Calculated properties

- TaNbP2 [Imm2]: PET-MAD-S 1.6 (machine-learned potential) volume of the conventional unit cell 127.0 Å³, number of formula units Z 2, volume per atom 15.87 Å³
- Cs2InCoF6 [Fm-3m]: PET-OMat-S (machine-learned potential) unit-cell volume (40 atoms) 712.7 Å³, volume per atom 17.82 Å³
- Co5NiAl6 [Immm]: HISS (remark: doubtful) cell volume 288.1 Å³, number of atoms in the cell 24
- Hg3S2Se [P63mc]: PBEsol cell volume 318.0 Å³, number of formula units Z 2
- IrP2 (iridium diphosphide) [P21/c]: N12 unit-cell volume (Z = 4) 176.9 Å³, volume per atom 14.74 Å³
- V2Pb [I4/mmm]: vdW-DF-C09 unit-cell volume (6 atoms) 99.21 Å³
- MgAg2Al2 [C2/m]: LDA unit cell volume 167.3 Å³, number of formula units Z 2
- CrCoPd2 [P4/mmm]: HSE06 (remark: doubtful: it relaxed to a cell whose proportions differ from the given one's by over 8%) cell volume 58.97 Å³, number of atoms in the cell 4
- gamma-lithium iron dioxide: r2SCAN+U conventional cell volume (16 atoms) 143.2 Å³
- Al2Ga2Sb3P [Cmm2]: r2SCAN+rVV10 cell volume 424.5 Å³, number of atoms in the cell 16
- AlB2-type HfB2 [P6/mmm]: LDA unit-cell volume (3 atoms) 28.62 Å³
- NiZnGa4 [I4/mcm]: PBEsol volume of the conventional unit cell 362.2 Å³, number of formula units Z 4, volume per atom 15.09 Å³
- Pd4AgAu2 [C2/m]: EAM (force field) cell volume (Z = 4) 437.0 Å³
- SnGe2O6 [P-31m]: MACE-MPA-0 (machine-learned potential) unit cell volume (Z = 1) 94.76 Å³, volume per atom 10.53 Å³
- Mg3Co4Ge4 [I-43m]: r2SCAN conventional cell volume (22 atoms) 346.1 Å³
- Nb3Co3GeSi2 [P-6]: LDA unit cell volume 117.4 Å³, number of formula units Z 1
- Sr2SnNbO6 [P4/mmm]: r2SCAN conventional cell volume (Z = 1) 133.8 Å³
- Al6SbP2As3 [Cm]: MACE-MPA-0 (machine-learned potential) cell volume V (24 atoms) 558.3 Å³
- HfZrTi2Mo2N6 [Pm]: PBE cell volume V 127.7 Å³, number of atoms in the cell 12
- TaFe2B [Cmcm]: r2SCAN unit cell volume 177.0 Å³, number of formula units Z 4
- Ca10N4Se3S [P1]: HSE06 volume of the unit cell (18 atoms) 388.6 Å³
- PbSn5Te6 [C2/m]: PBEsol cell volume V 750.4 Å³, number of atoms in the cell 24
- Cs2ZnClF3 [Pnma]: r2SCAN unit cell volume (Z = 4) 692.7 Å³
- Ga4P3As [Cm]: PBE cell volume V 344.8 Å³, number of formula units Z 2, volume per atom 21.55 Å³